Simulation summary

With r²SCAN + SOC, we obtain for KSr2Cd2Sb3 (space group Pnma) a valence spin splitting of 0.00 meV, a valence spin splitting coefficient α of 0.00 eV Å, a conduction spin splitting of 0.00 meV and a conduction spin splitting coefficient α of 0.00 eV Å.

Calculations on F_O in kotoite-type B2Mg3O6 (site 8h at 0.2 0.7 0.36, in the growth that favours it most) with r²SCAN with HSE06 band edges yield a formation energy with Fermi level at valence band top (charge +1) of -2.40 eV, a formation energy with Fermi level at valence band top (charge 0) of 2.92 eV and a formation energy with Fermi level at valence band top (charge -1) of 7.51 eV.

With r²SCAN+U, we obtain for ZnNi9O10 (space group P-1) an electron mass (at 7° from [10−1]) of 0.35 m_e and an electron mass (across that direction) of 0.34 m_e.

Calculations on AgBr8CsGa2 (space group P-3) with r²SCAN+rVV10 yield a formation energy of -1.10 eV per atom.

With r²SCAN+rVV10, we obtain for PtRhSb (space group Pnma) a formation energy of -0.31 eV per atom.

Calculations on Sr2LaAl2O7 (space group I4/mmm) with DFT-r2SCAN yield a formation energy of -3.21 eV per atom.

Calculations on conduction-band electrons in BF5Mg (space group C2/c) with HSE06 + SOC yield a Seebeck coefficient at 900 K (doping 1e+18 per cm³) of -573 μV/K, a Seebeck coefficient at 900 K (doping 1e+19 per cm³) of -376 μV/K and a Seebeck coefficient at 900 K (doping 1e+20 per cm³) of -188 μV/K.

Calculations on Rb6O2Se (space group P31m) with r²SCAN+rVV10 yield an energy above hull of 33 meV/atom, a cohesive energy of 2.63 eV/atom and a density of 3.82 g/cm³.